[hybrid DFT (HSE06)] Cu3Pt2GaIr6S16 (space group I-42m): elastic modulus (E) = 145 GPa, modulus of rigidity (G) = 56 GPa, bulk modulus = 117 GPa
[DFT (r2SCAN)] Cr5Si (space group Cmmm): elastic modulus (E) = 233 GPa
[r2SCAN+rVV10] non-crystalline C22O10Si68 (2.239 g/cm3) (remark: a learned potential made the glass): elastic modulus (E) = 121.794 GPa, average bond length = 2.099 Å, E_form = -0.126 eV per atom, calculated pressure = -6.253 GPa
[r2SCAN+rVV10] non-crystalline C84O7Si9 (2.307 g/cm3) (remark: a learned potential made the glass): elastic modulus (E) = 234.895 GPa, mean number of nearest neighbours = 3.085, average bond length = 1.524 Å, E_form = 0.224 eV per atom, calculated pressure = -3.065 GPa
[r2SCAN+rVV10] non-crystalline H18O9Si73 (2.255 g/cm3) (remark: a learned potential made the glass): elastic modulus (E) = 94.355 GPa, mean number of nearest neighbours = 3.779, average bond length = 2.251 Å, E_form = -0.161 eV per atom, calculated pressure = 2.764 GPa
[r2SCAN+rVV10] non-crystalline H10N26O6Si58 (2.644 g/cm3) (remark: a learned potential made the glass): elastic modulus (E) = 149.450 GPa, mean number of nearest neighbours = 3.585, average bond length = 1.988 Å, E_form = -0.591 eV per atom, calculated pressure = 3.061 GPa